Calculated properties

VPd₅ in #12 by DFT-r2SCAN -> unit cell volume (Z = 2) 176.4 Å³, volume per atom 14.70 Å³
LaCuAuGa₂ in #119 by PET-OMAD-S (machine-learned potential) -> unit cell volume (10 atoms) 191.4 Å³
RbAu₃S₂ in #164 by SevenNet-0 (machine-learned potential) -> unit cell volume 185.3 Å³, number of atoms in the cell 6
PtPd3 in P-6m2 by DFT-PBEsol -> unit cell volume 58.92 Å³, number of formula units Z 1
Mn6ZnInC2 in Fm-3m by DFT-r2SCAN -> unit cell volume 524.0 Å³, number of atoms in the cell 40
CaPd₄O₈ in #166 by DFT-PBEsol -> unit cell volume (hexagonal axes) 542.5 Å³, number of atoms in the cell 39
CaMgS₂ in #156 by DFT-r2SCAN -> unit cell volume 94.00 Å³, number of atoms in the cell 4
C₁₂H₆Br₂Cu₂FeN₈ in #15 by r2SCAN+rVV10 -> unit cell volume 1576 Å³, number of formula units Z 4, volume per atom 12.71 Å³
BaMn4O7 in P63/m by DFT-r2SCAN (remark: not the ground state) -> unit cell volume 317.5 Å³, number of formula units Z 2
TiFe₂B₄ in #71 by DFT-r2SCAN -> unit cell volume (Z = 2) 117.0 Å³
AgAuBr₂F₃ in #2 by DFT-r2SCAN -> unit cell volume (7 atoms) 151.1 Å³
BeWN2 in R3m by DFT-r2SCAN -> unit cell volume (hexagonal axes) 106.4 Å³, number of formula units Z 3
Pd4TlAs2 in R-3m by DFT-r2SCAN -> unit cell volume (hexagonal axes) 407.0 Å³, number of formula units Z 3, volume per atom 19.38 Å³
NH₄AlGeO₄ in #9 by DFT-r2SCAN -> unit cell volume 440.4 Å³, number of formula units Z 4
Hf₂ZrSe₆ in #148 by rev-vdW-DF2 -> unit cell volume (hexagonal axes) 673.0 Å³, number of formula units Z 3
Li₈CrO₆ in #148 by DFT-PBEsol -> unit cell volume (hexagonal axes) 358.4 Å³, number of formula units Z 3
Sc₈AlInSe₂S₄ in #12 by HISS -> unit cell volume 627.3 Å³, number of atoms in the cell 32, volume per atom 19.60 Å³
MgBeO₂ in #122 by DFT-HSE06 -> unit cell volume (Z = 4) 143.8 Å³
Cd₂SeS in #156 by PET-MAD-S 1.6 (machine-learned potential) -> unit cell volume (4 atoms) 108.1 Å³, volume per atom 27.04 Å³
I in #2 by r2SCAN+D3 -> unit cell volume 655.9 Å³, number of atoms in the cell 15, volume per atom 43.73 Å³
chalcopyrite CdGeAs2 in I-42d by DFT-PBEsol -> unit cell volume 399.5 Å³, number of formula units Z 4, volume per atom 24.97 Å³
Mg₃CdO₄ in #65 by DFT-r2SCAN -> unit cell volume 165.6 Å³, number of formula units Z 2, volume per atom 10.35 Å³
Zr2Be17 in R-3m by DFT-r2SCAN -> unit cell volume (hexagonal axes, Z = 3) 536.4 Å³, volume per atom 9.410 Å³
Zr₄Sb₅ in #193 by r2SCAN+rVV10 -> unit cell volume 415.4 Å³, number of atoms in the cell 18
Ni₃Sb₂Te₂ in #8 by DFT-r2SCAN -> unit cell volume 277.3 Å³, number of formula units Z 2, volume per atom 19.81 Å³
Nb₅Mo in #65 by DFT-PBEsol -> unit cell volume 205.0 Å³, number of formula units Z 2
FePd₂Au in #123 by OFR2 -> unit cell volume 58.60 Å³, number of atoms in the cell 4, volume per atom 14.65 Å³
rock-salt YbS in #225 by SevenNet-0 (machine-learned potential) -> unit cell volume (Z = 4) 182.0 Å³
AgCu2In in F-43m by DFT-PBE -> unit cell volume 257.2 Å³, number of atoms in the cell 16
NbAs in I41md by DFT-PBE -> unit cell volume 142.5 Å³, number of formula units Z 4
Y₃Ag₄ in #148 by DFT-PBEsol -> unit cell volume (hexagonal axes, Z = 6) 934.0 Å³, volume per atom 22.24 Å³
Pb₂HfNbO₆ in #123 by PET-OMAD-S (machine-learned potential) -> unit cell volume (10 atoms) 135.4 Å³, volume per atom 13.54 Å³